{"compound": "Al9Ni6MgTb2", "space_group": "P6/mmm", "method": "DFT-r2SCAN", "unit-cell volume [Å³]": 275.8, "number of atoms in the cell": 18, "volume per atom [Å³]": 15.32}
{"compound": "Mg5S2Se2Te", "space_group": "R3m", "method": "DFT-r2SCAN", "unit-cell volume (hexagonal axes) [Å³]": 784.0, "number of formula units Z": 3, "volume per atom [Å³]": 26.13}
{"compound": "double perovskite OsNiCa2O6", "method": "DFT-r2SCAN", "unit-cell volume [Å³]": 225.0, "number of atoms in the cell": 20, "volume per atom [Å³]": 11.25}
{"compound": "CdHgTe2", "space_group": "P-4m2", "method": "DFT-r2SCAN", "unit-cell volume [Å³]": 141.5, "number of formula units Z": 1, "volume per atom [Å³]": 35.37}
{"compound": "Nb", "space_group": "Fm-3m", "method": "DFT-PBEsol", "unit-cell volume (4 atoms) [Å³]": 72.26}
{"compound": "ordered Cd0.25Mg0.5Zn0.25O", "space_group": "Pm", "method": "MACE-MPA-0 (machine-learned potential)", "unit-cell volume (8 atoms) [Å³]": 106.6}
{"compound": "Si3Al5", "space_group": "Cmmm", "method": "DFT (LDA)", "unit-cell volume [Å³]": 240.6, "number of formula units Z": 2, "volume per atom [Å³]": 15.04}
{"compound": "Sn4Y6CdMg", "space_group": "P4/mmm", "method": "HSE12", "unit-cell volume [Å³]": 320.8, "number of formula units Z": 1, "volume per atom [Å³]": 26.73}